SrHf₄(AsO₄)₆ [No. 148] by r2SCAN → heat of formation -2.4 eV per atom
Mg3Cu2Ga4 [C2/m] by r2SCAN → CIELAB lightness 86, a* value -2, CIELAB yellow-blue coordinate b* -3, CIELAB chroma 3
K2ZnF4 [I4/mmm] by r2SCAN → formation energy relative to the convex hull 0.0 meV/atom, crystal binding energy relative to isolated atoms 3.83 eV per atom, volumetric mass density 3.41 g/cc
Ta2Pd3Pt2 [C2/m] by r2SCAN → electric field gradient Vzz at Ta -5.28 ×10²¹ V/m², Ta NQCC (absolute value) 404 MHz, highest-frequency Ta NQR line 86.3 MHz